First-principles data

Ti3Te5Se (R3) by BEEF-vdW -> cell volume V (hexagonal axes) 754.7 Å³, number of atoms in the cell 27